DFT results

GGA-PBE run on B2Fe9Mn3P4 [P-62m] finished: density = 7.02 g/cm³, energy above competing phases = 32 meV/atom, cohesive energy = 5.01 eV/atom, states at Fermi level = 0.49 per eV per atom
r²SCAN run on Au4Zn3Al5 [P-43m] finished: density = 8.55 g/cm³, energy above competing phases = 27 meV/atom, cohesive energy = 3.35 eV/atom, states at Fermi level = 0.34 per eV per atom
r2SCAN+rVV10 run on CrPoSb [Pca2_1] finished: density = 8.22 g/cm³, energy above competing phases = 23 meV/atom, cohesive energy = 3.11 eV/atom
r2SCAN+rVV10 run on Cs2H5KZn [I4/mcm] finished: density = 3.28 g/cm³, energy above competing phases = 41 meV/atom, cohesive energy = 2.07 eV/atom
r2SCAN+rVV10 run on BaBiClO2 [P2_1/m], nonmagnetic calculation finished: density = 5.77 g/cm³, cohesive energy = 4.60 eV/atom
r²SCAN run on Ba2ZnWO6 [Fm-3m] finished: density = 7.67 g/cm³, energy above competing phases = -17 meV/atom, cohesive energy = 5.76 eV/atom
r2SCAN+rVV10 run on NaLaSe2 [R-3m] finished: density = 4.74 g/cm³, energy above competing phases = -44 meV/atom, cohesive energy = 4.70 eV/atom
r²SCAN run on GdHg3 [Pm-3m] finished: density = 12.91 g/cm³, cohesive energy = 1.73 eV/atom, states at Fermi level = 0.69 per eV per atom